DFT results

[r²SCAN+rVV10] CaSb2Te4 (R-3m): magnetic moment per formula unit = 0.00 μB
[r²SCAN+U] rhombohedral FeO₆Sc₃ (R32): magnetic moment per formula unit = 0.00 μB
[HSE] tetragonal BiPu₂Sb (P4/mmm) (remark: another spin order may be lower): magnetic moment per formula unit = 10.09 μB
[r²SCAN] hexagonal CSbTi₂ (P6₃/mmc): magnetic moment per formula unit = 0.00 μB
[r²SCAN+rVV10] cubic HSnTi₃ (Pm3̄m) (remark: the magnetic order is undecided): magnetic moment per formula unit = 0.00 μB
[r²SCAN] Rb3KTe4 (P-6m2): magnetic moment per formula unit = 0.00 μB
[r²SCAN+rVV10] (NO2)BiF6 (Cmmm): magnetic moment per formula unit = 0.00 μB
[r²SCAN] monoclinic Mg₂O₈Te₃ (C2/c): magnetic moment per formula unit = 0.00 μB
[HSE] triclinic Cu₃O₈V₂ (P1̄) (remark: other calculations of this phase find no net moment): magnetic moment per formula unit = 3.00 μB
[HSE] orthorhombic BeCdO₂ (Pna2₁): magnetic moment per formula unit = 0.00 μB
[r²SCAN+U] CuCrF6 (P21/m): magnetic moment per formula unit = 0.00 μB
[PBE+U] Mn3Al4O6F6 (I-43m) (remark: another spin order may be lower): magnetic moment per formula unit = 14.97 μB
[r²SCAN] rhombohedral Br₆K₄Mn (R3̄c): magnetic moment per formula unit = 0.00 μB
[DFT-LDA] TiVO4 (Pmn21): magnetic moment per formula unit = 1.00 μB
[r²SCAN+rVV10] trigonal GeIY (P3̄m1): magnetic moment per formula unit = 0.00 μB
[vdW-DF3-opt2] trigonal Pd₃S₆Sb₂ (P3̄m1): magnetic moment per formula unit = 0.00 μB